r2SCAN predicts that hexagonal Au2Ac in P6/mmm, no. 191 has a cell volume V of 78.93 Å³ and a number of atoms in the cell of 3.
r²SCAN+rVV10 predicts that rhombohedral YSb3Te6 in R3m, no. 160 has a cell volume V (hexagonal axes, Z = 3) of 993.0 Å³.
LDA gives rhombohedral sodium bismuth sulfide (NaBiS2) in R-3m, no. 166 a volume of the conventional unit cell (hexagonal axes, 12 atoms) of 273.5 Å³.
HSE06 predicts that hexagonal PdZr6Se2 in P-62m, no. 189 has a unit cell volume of 178.9 Å³ and a number of formula units Z of 1.
r2SCAN gives orthorhombic Sn2Rh in Cmce, no. 64 a unit cell volume of 492.1 Å³ and a number of formula units Z of 8.
r²SCAN+D3(BJ)-ATM gives trigonal V2TaNa9Te12 in P3m1, no. 156 a cell volume (Z = 1) of 732.4 Å³.
r2SCAN gives hexagonal AuDySi in P6_3mc, no. 186 a unit cell volume (Z = 2) of 122.6 Å³ and a volume per atom of 20.44 Å³.
PET-OMat (a learned potential that was trained on PBE), at its own relaxed structure and not DFT's predicts that monoclinic lithium zirconate has a unit cell volume (Z = 4) of 248.6 Å³.
r²SCAN+U predicts that monoclinic Fe3O2F5 in P2_1/c, no. 14 has a volume of the conventional unit cell of 472.8 Å³, a number of atoms in the cell of 40 and a volume per atom of 11.82 Å³.
BEEF-vdW gives tetragonal ZrHf2C3 in I4/mmm, no. 139 a unit cell volume (Z = 2) of 152.7 Å³ and a volume per atom of 12.73 Å³.
r²SCAN-L predicts that A15 SnMo3 has a volume of the unit cell (8 atoms) of 133.6 Å³ and a volume per atom of 16.70 Å³.
PBEsol gives tetragonal Li2KAsS4 in I-42m, no. 121 a unit cell volume (16 atoms) of 348.9 Å³.
PBE+D3(BJ) gives tetragonal indium arsenide (InAs) in P4/nmm, no. 129 a conventional cell volume (Z = 2) of 93.73 Å³ and a volume per atom of 23.43 Å³.
r²SCAN+U gives Mg4FeO5 in Cm a unit cell volume of 1140 Å³ and a number of formula units Z of 12.
r2SCAN predicts that orthorhombic BaBe2B2O6 in Fddd, no. 70 has a unit cell volume (Z = 8) of 959.2 Å³.
r²SCAN+rVV10 predicts that monoclinic AlTlS2 in C2/c, no. 15 has a volume of the unit cell of 1568 Å³ and a number of formula units Z of 16.
r2SCAN predicts that RaSnWO6 in P63/mmc has a unit cell volume of 249.8 Å³ and a number of formula units Z of 2.
SevenNet-0 (machine-learned potential) predicts that tetragonal zircon bismuth vanadate has a cell volume (Z = 4) of 357.5 Å³.
PBEsol predicts that rhombohedral AlCoFe4Si4 in R3m, no. 160 has a cell volume (hexagonal axes, Z = 3) of 310.5 Å³ and a volume per atom of 10.35 Å³.
PET-OMat-S (machine-learned potential) predicts that orthorhombic calcium thiogallate (CaGa2S4) in Cccm, no. 66 has a cell volume V of 634.5 Å³ and a number of formula units Z of 4.
PBEsol gives LiNb3O8 in P21/c a unit cell volume (Z = 4) of 546.7 Å³ and a volume per atom of 11.39 Å³.
LDA predicts that hcp Co in P63/mmc has a volume of the conventional unit cell of 20.24 Å³ and a number of atoms in the cell of 2.
PBEsol gives tetragonal Pd4TiSc3 in I4/mmm, no. 139 a cell volume (Z = 2) of 270.8 Å³.
r2SCAN predicts that monoclinic CrFe2CuS5 in Pm, no. 6 has a volume of the conventional unit cell (Z = 2) of 337.1 Å³ and a volume per atom of 18.73 Å³.
r2SCAN predicts that Y3MgC in Pm-3m has a cell volume (Z = 1) of 124.2 Å³.
r2SCAN predicts that orthorhombic ordered Hf0.5Zr0.5WMo in Imm2, no. 44 has a unit cell volume of 218.9 Å³, a number of atoms in the cell of 12 and a volume per atom of 18.24 Å³.
r2SCAN gives cubic ZrBa6O8 in Fm-3m, no. 225 a conventional cell volume of 1251 Å³, a number of formula units Z of 4 and a volume per atom of 20.85 Å³.
r2SCAN gives BeB4 in I4/m a cell volume of 62.10 Å³, a number of atoms in the cell of 10 and a volume per atom of 6.210 Å³.
PBEsol gives tetragonal AlTh2 in I4/mcm, no. 140 a unit-cell volume of 324.5 Å³ and a number of atoms in the cell of 12.
r2SCAN gives trigonal zinc tantalate (ZnTa2O6) in P-31m, no. 162 a cell volume V (Z = 1) of 104.1 Å³.
r2SCAN predicts that monoclinic ordered CsTa0.4Nb0.6O2F2 in Pc, no. 7 has a cell volume V of 1015 Å³ and a number of atoms in the cell of 60.
r2SCAN gives trigonal AlGa2Co2 in P-3m1, no. 164 a unit-cell volume of 67.00 Å³, a number of formula units Z of 1 and a volume per atom of 13.40 Å³.